DFT results

| formula | symmetry | method | largest principal hole effective mass [m_0] | m*_DOS,h [m_0] | VB effective density of states at 300 K [per cm³] |
|---|---|---|---|---|---|
| Cu2ZnSnSe4 (CZTSe) | I-42m | HSE06 + SOC | 0.74 | 0.67 | 1.4e+19 |